formula & functional & remark & result \\
\hline
1L-GeH/1L-HfS$_2$ & HSE06 with r²SCAN's spin-orbit shift & unreliable, as it has next to no gap & computed bandgap of HfS$_2$ 2.007 eV; computed bandgap of GeH 1.952 eV \\
1L-SnSe$_2$/1L-ZrNI & HSE06 with r²SCAN's spin-orbit shift & - & computed bandgap of ZrNI 1.168 eV; computed bandgap of SnSe$_2$ 1.452 eV \\